Computed values

PbSi3 (Fmm2) by DFT (PBE) -> unit cell volume (16 atoms) 422.1 Å³, volume per atom 26.38 Å³
LiGaSTe (I212121) by r2SCAN-L -> unit cell volume (Z = 4) 387.5 Å³, volume per atom 24.22 Å³